- Sr₅In₂Bi₆ (010) [Pbam], top layer Sr, then Bi: r2SCAN+rVV10 surface energy 0.73 J/m2
- PbB₂Se₄ (100) [I422], 14.8 Å thick film: hybrid DFT (HSE06) surface energy 0.18 J/m2